Simulation summary

1. Pb5Bi2O4F8 in Imm2: r²SCAN+rVV10 V/N 17.0 Å3/atom
2. Hf3Zr3N4 in Cm, monoclinic, uniaxial strain ∥ [001]: +2%: DFT (PBEsol) a-axis length 15.54 Å, lattice parameter b 3.197 Å, lattice parameter c 5.673 Å, ρ 10.26 g/cm^3, average nearest-neighbor distance 2.255 Å, shortest Zr–neighbor distance in the first coordination shell 2.271 Å
3. LaMnB4C in Cmmm, orthorhombic: DFT (r2SCAN) net magnetic moment μ 0.00 μ_B/atom
4. A15 Ti3Ir in Pm-3n, cubic, -2.4% axial strain along [111] at fixed cross-section: PET-MAD-S 1.6 (machine-learned potential) wavenumber of the lowest-lying optical phonon at the Brillouin zone centre (negative if imaginary) 123.9 cm⁻¹